According to r²SCAN, Li2SeO4·H2O (P21) has a volume of the conventional unit cell of 223.4 Å³ and a number of formula units Z of 2.
At the LDA level, Mg4Zn2STe5 (No. 156) shows a volume of the conventional unit cell of 280.7 Å³ and a number of atoms in the cell of 12.
According to PBEsol, Hf3VO8 (Cmmm) has a volume of the conventional unit cell (Z = 2) of 242.6 Å³.
According to PBE0, yttrium rhodium fluoride (Y11RhF36) (No. 1) has a volume of the conventional unit cell of 561.1 Å³ and a number of formula units Z of 1.